Simulation summary

HSE06 run on magnesium niobium nitride (Mg2NbN3) (Cc, #9) finished: total spin moment = 0.00 μB/formula unit
r2SCAN run on thorium antimonide (ThSb2) (P4/nmm, #129) finished: net magnetic moment = 0.00 μB per formula unit
r2SCAN+rVV10 run on In4TaF9 (P-43m) finished: total magnetic moment = 0.00 μB/formula unit
r2SCAN run on Ca4BiSbO (I4mm, #107) finished: net magnetic moment = 0.00 μB per formula unit
PBE run on hafnium molybdenum titanium oxide (HfMoTi2O8) (Cmmm, #65) (remark: another spin order may be lower) finished: total spin moment = 1.98 μB per formula unit
r2SCAN run on Ti-Pt compound TiPt3 (P63/mmc, #194) finished: total spin moment per formula unit = 0.00 μB
r2SCAN run on Ti4O3N (Pm-3m, #221) finished: magnetic moment = 0.25 μB/formula unit
r2SCAN run on gold gallium oxide (AuGaO2) (P63/mmc, #194) finished: net magnetic moment = 0.00 μB/formula unit